{"compound": "monoclinic MgMnBi2S4Br2", "space_group": "C2/m, no. 12", "method": "TASK", "remark": "not the ground state", "net magnetic moment [μB per formula unit]": 5.00}
{"compound": "rhombohedral Gd2Fe9Al8", "space_group": "R-3m, no. 166", "method": "r²SCAN", "net magnetic moment [μB per formula unit]": 3.93}
{"compound": "Tm3PbGe", "space_group": "Pm-3m", "method": "PBEsol", "remark": "another spin order may be lower", "net magnetic moment [μB per formula unit]": 4.44}
{"compound": "tetragonal NH4PdCl3", "space_group": "P-4m2, no. 115", "method": "r²SCAN", "net magnetic moment [μB per formula unit]": 0.00}
{"compound": "hexagonal VC (vanadium carbide)", "space_group": "P-6m2, no. 187", "method": "PBE", "remark": "another spin order may be lower", "net magnetic moment [μB per formula unit]": 0.71}
{"compound": "orthorhombic NaBaLaWO6", "space_group": "Pnnn, no. 48", "method": "r²SCAN", "net magnetic moment [μB per formula unit]": 0.00}
{"compound": "cubic ZrRuOsSn", "space_group": "F-43m, no. 216", "method": "r2SCAN+rVV10", "net magnetic moment [μB per formula unit]": 0.00}
{"compound": "Co3Cu2Al2", "space_group": "R3m", "method": "PBEsol", "remark": "another spin order may be lower", "net magnetic moment [μB per formula unit]": 4.17}
{"compound": "CaAl4O7", "space_group": "C2/c", "method": "PBEsol", "net magnetic moment [μB per formula unit]": 0.00}
{"compound": "Ag2TaNbO6", "space_group": "P4/mmm", "method": "HSE06", "net magnetic moment [μB per formula unit]": 0.00}
{"compound": "tetragonal MoRh2Al3", "space_group": "P4/mmm, no. 123", "method": "HLE17", "remark": "another spin order may be lower", "net magnetic moment [μB per formula unit]": 1.28}
{"compound": "LaGa", "space_group": "Pnma", "method": "r²SCAN", "net magnetic moment [μB per formula unit]": 0.00}
{"compound": "monoclinic Ca2NiGe2", "space_group": "C2/m, no. 12", "method": "r²SCAN", "net magnetic moment [μB per formula unit]": 0.00}
{"compound": "tetragonal Ca2GeH2", "space_group": "I4/mmm, no. 139", "method": "r2SCAN+rVV10", "net magnetic moment [μB per formula unit]": 0.00}
{"compound": "monoclinic CdMnCl4", "space_group": "C2/m, no. 12", "method": "r²SCAN", "remark": "another spin order may be lower", "net magnetic moment [μB per formula unit]": 5.00}
{"compound": "orthorhombic La2Th2TiN5", "space_group": "Immm, no. 71", "method": "PBEsol", "net magnetic moment [μB per formula unit]": 0.00}
{"compound": "trigonal Na2SrMnP2O8", "space_group": "P-3m1, no. 164", "method": "r²SCAN", "remark": "another spin order may be lower", "net magnetic moment [μB per formula unit]": 5.00}
{"compound": "La5Mg2Mn3O15", "space_group": "P-1", "method": "r2SCAN+U", "net magnetic moment [μB per formula unit]": 0.00}
{"compound": "triclinic Cr5S3Cl4", "space_group": "P1, no. 1", "method": "r2SCAN+rVV10", "net magnetic moment [μB per formula unit]": 0.00}
{"compound": "monoclinic Na3LiTi2O6", "space_group": "C2/c, no. 15", "method": "HSE06", "net magnetic moment [μB per formula unit]": 0.00}
{"compound": "rhombohedral BeFeS2", "space_group": "R3m, no. 160", "method": "r²SCAN", "remark": "the magnetic order is undecided", "net magnetic moment [μB per formula unit]": 0.00}
{"compound": "tetragonal AuAl", "space_group": "I41/amd, no. 141", "method": "r²SCAN", "net magnetic moment [μB per formula unit]": 0.00}
{"compound": "monoclinic CuNiBr4", "space_group": "P21, no. 4", "method": "r2SCAN+U+rVV10", "net magnetic moment [μB per formula unit]": 0.00}
{"compound": "rhombohedral MgMn2MoO6", "space_group": "R-3, no. 148", "method": "r2SCAN+U", "net magnetic moment [μB per formula unit]": 0.00}
{"compound": "orthorhombic Mn2Co3NiAu2N", "space_group": "Fmm2, no. 42", "method": "HSEsol", "remark": "another spin order may be lower", "net magnetic moment [μB per formula unit]": 14.42}
{"compound": "monoclinic TiVBr2Cl2", "space_group": "P2/m, no. 10", "method": "r2SCAN+U+rVV10", "remark": "the magnetic order is undecided", "net magnetic moment [μB per formula unit]": 1.00}
{"compound": "trigonal K3NaBe2F8", "space_group": "P-3m1, no. 164", "method": "r²SCAN", "net magnetic moment [μB per formula unit]": 0.00}
{"compound": "tetragonal ThGeTe", "space_group": "P4/nmm, no. 129", "method": "r²SCAN", "net magnetic moment [μB per formula unit]": 0.00}
{"compound": "rhombohedral La3Fe2Sb3O14", "space_group": "R-3m, no. 166", "method": "HSE06", "remark": "another spin order may be lower", "net magnetic moment [μB per formula unit]": 8.00}
{"compound": "CuRh2Se4", "space_group": "Fd-3m", "method": "r2SCAN+rVV10", "net magnetic moment [μB per formula unit]": 0.00}
{"compound": "orthorhombic SrNiPt2Al2", "space_group": "Cmmm, no. 65", "method": "r²SCAN", "net magnetic moment [μB per formula unit]": 0.00}
{"compound": "monoclinic Ca5Sb2Te2", "space_group": "C2/m, no. 12", "method": "r²SCAN", "net magnetic moment [μB per formula unit]": 0.00}